Simulation summary

Task: estimate the r2SCAN meta-GGA result for Cs2BaCeF8 [I-4m2, No. 119].
Answer: E_form -3.7 eV atom⁻¹

Task: estimate the HSE06 hybrid DFT result for ZrTiAg [I4mm, No. 107].
Answer: E_form -0.1 eV atom⁻¹